Simulation summary

- NaLi2NpO4 (space group I-4m2): r2SCAN+U sizes of spin moments (with spin-orbit coupling, Np) 1.61 μB
- Bi3SbSe3 (space group #11): r2SCAN+rVV10 mean Bader basin volume (Bi) 26.1 Å³, mean Bader basin volume (Sb) 33.1 Å³, mean Bader basin volume (Se) 36.6 Å³